Simulation summary

GdScO3 (space group Pnma), (001) surface, ending in 2 O over O by r2SCAN meta-GGA => position of filled surface states above the valence band edge 0.26 eV, surface LUMO depth below the bulk conduction band minimum 0.46 eV, half the trace of the surface stress tensor (tensile positive) 1.7 N/m
tetragonal LaOF by r2SCAN meta-GGA => total (electronic + ionic) dielectric constant 14.2
tetragonal RbTlCaCl4 (space group I4mm) by r2SCAN+rVV10 => occupied Cl 3p band center relative to the valence band maximum -1.08 eV
tetragonal TiSiAs (space group P4/nmm) by r2SCAN meta-GGA => atomic volume 15.7 A^3/atom
Ca3VN3(001) (Cmcm) with a Pt(110) (Fm-3m) overlayer, fit 3 by r2SCAN+rVV10 (remark: this method failed a lab check: work of separation) => work of separation W_sep 2.88 J m⁻²
tetragonal Fr2MnI5 (space group I4mm) by r2SCAN+U+rVV10 => electron band mass 1.80 m0
tetragonal CaTiPt (space group P4/nmm) by r2SCAN meta-GGA => atomic volume 22.7 A^3/atom
B19 MoRh (space group Pmma) by r2SCAN meta-GGA => reflectivity (450 nm) 65 %, reflectivity (550 nm) 62 %, reflectivity (633 nm) 60 %, reflectivity (650 nm) 59 %
monoclinic TlPaI6 (space group C2/m) by r2SCAN+rVV10 => m*_h (∥ [101]) 0.57 m0, hole mass along the b-axis 1.9 m0, hole effective mass along a direction 3° from [10−1] 2.1 m0
rhombohedral LaAlO3, Ga_{Al} defect, substituted fraction x = 1/8 by r2SCAN+D3(BJ) => ΔE_sub 3.39 eV
monoclinic Bi2Sb2TeSe5 (space group P2_1/m) by r2SCAN+rVV10 => theoretical difference between the minimum direct gap and the fundamental band gap of the freestanding monolayer 0.01 eV, ionisation energy of a free-standing layer 5.72 eV, ΔE_vac across an isolated layer 0.00 eV, theoretical band gap shift of the free-standing single layer relative to the bulk 0.59 eV, net magnetic moment per unit area of a freestanding monolayer 0 μB per nm²
monoclinic Rb3Ce2PaSe6 (space group C2/m) by r2SCAN+rVV10 => Rb 4p electron count per atom (filled states) 6.0, E_F-referenced center of mass of the occupied Rb 4p partial DOS -12.72 eV, Ce 5d electron count per atom (filled states) 1.7, Ce 4f electron count per atom (filled states) 1.3, E_F-referenced center of mass of the occupied Ce 4f partial DOS -0.91 eV, Pa 6d electron count per atom (filled states) 2.2
rhombohedral La8As3SeS4 (space group R-3m) by r2SCAN+rVV10 => atomic volume 27.2 A^3/atom
tetragonal AgBiOS (space group P4/nmm) by r2SCAN with spin–orbit coupling (remark: The undoped crystal's own electrons and holes change the coefficient by 10 μV/K or more up to 10¹⁸ per cm³ at 600 K and up to 10¹⁹ at 900 K, and the second set's often at heavier doping and lower temperature too. Those values, of which some even have their sign reversed, hang on the gap, and on giving electrons and holes the same relaxation time. r2SCAN usually makes a gap too narrow. HSE06 gives these bands a gap of 1.12 eV) => thermopower S (undoped, a direction, 600 K) -177 μV/K, thermopower S (undoped, a direction, 900 K) -150 μV/K, undoped c-axis Seebeck coefficient at 600 K -308 μV/K, undoped c-axis Seebeck coefficient at 900 K -212 μV/K
Y2MgZn (space group P4/mmm) by r2SCAN meta-GGA => atomic volume 25.2 A^3/atom
monoclinic Fe8Co2Ga (50-1) surface (space group C2/m) by r2SCAN meta-GGA => surface energy σ 2.47 J m⁻²
triclinic Ca2TiSnSi2O10 (space group P-1), La_{Ca} defect by r2SCAN with HSE06 band edges (remark: further charges may be stable) => ε(0/+) − E_v 3.79 eV, donor ionization energy (0/+) 1.26 eV
rhombohedral Mg4Ag2In (space group R-3m) by r2SCAN meta-GGA => shear elastic modulus 18.4 GPa, Young's modulus 49.2 GPa, Poisson ratio 0.34, density 4.86 g/cc, bulk modulus 49.9 GPa, universal elastic anisotropy index 2.1
Ba3MgTa2O9 (space group P-3m1) by r2SCAN meta-GGA => percentage lattice strain Δa/a at 1% volume dilatation 0.34, relative change in cell parameter c (%) for a relative volume change of 1% 0.33
rhombohedral In7P4Sb3 (space group R3m) by DFT (PBEsol) => elastic stiffness constant C44 21.73 GPa, Poisson's ratio (Hill) 0.295, empirical-model Hv 3.805 GPa, longitudinal sound velocity v_l (polycrystalline) 4.062 km/s, aggregate shear-wave velocity V_S 2.189 km/s, θ_D from elastic constants 236.4 K
hexagonal YPt2Al (space group P6_3/mmc) by r2SCAN meta-GGA (remark: metallic, and in good metals electrons carry most of the heat) => electronic thermal conductivity from the Wiedemann–Franz law at 300 K 40 W/(m·K), bulk-to-shear modulus ratio 2.74, P-wave velocity V_P 4.25 km/s, speed of sound (transverse waves) 2.11 km/s, v_m 2.37 km/s, characteristic Debye temperature Θ 266 K, theoretical minimum κ_L 0.67 W/(m·K)
cubic NaRbKSb (space group F-43m) by HSE06 hybrid DFT => theoretical energy gap 0.50 eV
trigonal RbMg3Al8 (space group P3m1) by r2SCAN meta-GGA => density 2.14 g/cc, formation energy ΔE_cp relative to the most competing phases 83 meV atom⁻¹, E_coh per atom 2.81 eV/atom, total density of states (TDOS) at E_F 0.35 per eV per atom
cubic Na11Li5Ba14N6 (space group F-43m) by r2SCAN meta-GGA => avg. Bader charge (Na) -0.27 e, avg. Bader charge (Li) 0.69 e, avg. Bader charge (Ba) 1.07 e, avg. Bader charge (N) -1.85 e
MgZnSe2 (space group I-42d) by r2SCAN+rVV10 => electron band mass 0.18 m0
Cd2Ta2O7 (space group Fd-3m), interstitial Al by the study of a defect (r2SCAN, against HSE06's band edges) => E_f(defect) at E_F = (E_V + E_C)/2 for the most favorable chemical potentials -1.38 eV, interstitial E_f at E_F = E_g/2 (elemental chemical potential) -5.48 eV
non-crystalline 59Al2O3·41Nb2O5 by r2SCAN with HSE06's shift (remark: a learned potential made the glass) => theoretical optical gap E_opt from Tauc extrapolation 4.345 eV, refractive index (633 nm) 1.940
AlB2-type TiB2 (space group P6/mmm), dilute Y solute on Ti's site by r2SCAN meta-GGA (remark: with a chemical potential of -3.35 eV for the replaced atom) => enthalpy of solution from the pure element -0.46 eV
Al2Se3 (space group Cc), Al vacancy, site 4a at 0 0.08 0 by r2SCAN+rVV10 with HSE06 band edges (remark: further charges may be stable) => 0–0 transition energy for hole capture starting from charge state -2 1.81 eV, lattice relaxation energy for hole capture by the -2 charge state 0.89 eV, mean energy of the phonons coupled to hole capture by a centre of charge -2 13 meV, lower bound on the electron–phonon coupling strength (Huang–Rhys S) for hole capture at defect charge -2 68.3, classical barrier for nonradiative hole capture in charge state -2 0.23 eV, free-to-bound emission peak (radiative hole capture, initial q = -2) 0.91 eV
orthorhombic Nb3Fe10Ga7 (space group Immm) by r2SCAN meta-GGA => site magnetic moment (max.) 2.39 Bohr magnetons, μ_0M_s 0.00 T, magnitude of the spin polarization at the Fermi level 0.00 %, energy advantage of parallel spin alignment over the best alternative arrangement -99 meV per magnetic atom
Cmcm NbB(001) on Fddd BaAu2P4(001) by r2SCAN+rVV10 => d_min (film–substrate) 1.98 Å
orthorhombic Gd3NbO7 (space group Ama2) by PBEsol, on the structure from r2SCAN, of the electrons alone, at long wavelengths => refraction index 2.280, optical anisotropy Δn 0.044